Computed values

r²SCAN predicts that a statistically disordered mixed crystal of Mg0.375Zn0.625GeAs2 [I-42d] has a mean nearest-neighbour Zn–As distance of 2.47 Å and a mean nearest-neighbour Mg–As distance of 2.58 Å.
r²SCAN gives a statistically disordered mixed crystal of Y1.75Gd0.25Ti2O7 [Fd-3m] a mean nearest-neighbour Gd–O distance of 2.43 Å and a mean nearest-neighbour Y–O distance of 2.41 Å.